monoclinic Co3Ni3Cu in P2/m, No. 10 | r2SCAN | cell volume: 600.9 Å³ | number of formula units Z: 8
orthorhombic W3Mo6MnCr2 in Imm2, No. 44 | HSE06 | cell volume (Z = 2): 347.0 Å³